Simulation summary

Br5Hf2Se in #8 by rev-vdW-DF2 => conventional cell volume (Z = 2) 472.5 Å³
InO3Sc in #12 by PBEsol => conventional cell volume (20 atoms) 252.0 Å³
Cu2S3Si in #36 by r²SCAN => conventional cell volume 418.8 Å³, number of atoms in the cell 24
BaMgZnSe3 in Cmcm by LDA => conventional cell volume (24 atoms) 570.7 Å³